{"formula": "Ag2PbGeS4", "sg": "Aem2", "xc": "MACE-MPA-0 (machine-learned potential)", "volume of the unit cell (32 atoms) [Å³]": 812.3}